First-principles data

| formula | symmetry | functional | result |
|---|---|---|---|
| Sr3CrAs3 | Cmce | r2SCAN+rVV10 | Cr 3d electron count per atom (filled states) 4.9; centroid of the occupied Cr 3d PDOS (E_VBM = 0) -2.08 eV; As 4s electron count per atom (filled states) 1.7; centroid of the occupied As 4s PDOS (E_VBM = 0) -10.05 eV; As 4p electron count per atom (filled states) 4.6; centroid of the occupied As 4p PDOS (E_VBM = 0) -1.93 eV |
| C20H36I2N4NiO2 | P-1 | r2SCAN+rVV10 | C 2p electron count per atom (filled states) 2.9; centroid of the occupied C 2p PDOS (E_VBM = 0) -5.80 eV; O 2p electron count per atom (filled states) 4.3; centroid of the occupied O 2p PDOS (E_VBM = 0) -4.77 eV; I 5p electron count per atom (filled states) 5.4; centroid of the occupied I 5p PDOS (E_VBM = 0) -1.75 eV |
| SiSe | Cmc21 | r2SCAN+rVV10 | Si 3p electron count per atom (filled states) 2.5; Se 4p electron count per atom (filled states) 4.4; centroid of the occupied Se 4p PDOS (E_VBM = 0) -3.46 eV |
| ZnInAlTe2Se2 | C2 | r2SCAN+rVV10 | Te 5s electron count per atom (filled states) 1.7; centroid of the occupied Te 5s PDOS (E_VBM = 0) -10.90 eV; Te 5p electron count per atom (filled states) 4.5; centroid of the occupied Te 5p PDOS (E_VBM = 0) -2.35 eV; Se 4p electron count per atom (filled states) 4.7; centroid of the occupied Se 4p PDOS (E_VBM = 0) -2.82 eV |
| LiAg2VO4 | I-4 | r²SCAN | Ag 4d electron count per atom (filled states) 9.9; centroid of the occupied Ag 4d PDOS (E_VBM = 0) -1.86 eV; V 3d electron count per atom (filled states) 3.0; centroid of the occupied V 3d PDOS (E_VBM = 0) -3.94 eV; O 2p electron count per atom (filled states) 4.9; centroid of the occupied O 2p PDOS (E_VBM = 0) -3.19 eV |
| ScPd7 | Fm-3m | r²SCAN | Sc 3d electron count per atom (filled states) 1.6; scandium 3d band centre (filled states only, Fermi level at zero) -2.98 eV; Pd 4d electron count per atom (filled states) 9.3; palladium 4d band centre (filled states only, Fermi level at zero) -2.63 eV |
| Ag2NiGeS4 | P1 | r²SCAN | Ag 4d electron count per atom (filled states) 9.8; centroid of the occupied Ag 4d PDOS (E_VBM = 0) -3.49 eV; Ni 3d electron count per atom (filled states) 8.5; centroid of the occupied Ni 3d PDOS (E_VBM = 0) -2.90 eV; Ge 4s electron count per atom (filled states) 1.2; centroid of the occupied Ge 4s PDOS (E_VBM = 0) -10.79 eV |
| La3ZnSn2 | Pnma | r²SCAN | Sn 5s electron count per atom (filled states) 1.4; tin 5s band centre (filled states only, Fermi level at zero) -7.17 eV; Sn 5p electron count per atom (filled states) 3.2; tin 5p band centre (filled states only, Fermi level at zero) -1.69 eV |
| Ti2CoNiPt2Zn2 | P-4m2 | r²SCAN | Pt 5d electron count per atom (filled states) 9.0; platinum 5d band centre (filled states only, Fermi level at zero) -4.30 eV; Zn 3d electron count per atom (filled states) 10; zinc 3d band centre (filled states only, Fermi level at zero) -7.43 eV |
| Na2LiScCl6 | R3 | r²SCAN | Sc 3d electron count per atom (filled states) 1.5; Cl 3p electron count per atom (filled states) 5.6; centroid of the occupied Cl 3p PDOS (E_VBM = 0) -1.13 eV |
| Ag4AuF5 | Immm | r²SCAN | Ag 4d electron count per atom (filled states) 9.7; silver 4d band centre (filled states only, Fermi level at zero) -2.40 eV; Au 5d electron count per atom (filled states) 9.8; gold 5d band centre (filled states only, Fermi level at zero) -3.04 eV; F 2p electron count per atom (filled states) 5.7; fluorine 2p band centre (filled states only, Fermi level at zero) -3.85 eV |
| EuNi4B | P6/mmm | r²SCAN | Eu 5d electron count per atom (filled states) 2.2; europium 5d band centre (filled states only, Fermi level at zero) -3.04 eV; Eu 4f electron count per atom (filled states) 6.7; europium 4f band centre (filled states only, Fermi level at zero) -0.40 eV; Ni 3d electron count per atom (filled states) 8.8; nickel 3d band centre (filled states only, Fermi level at zero) -1.93 eV |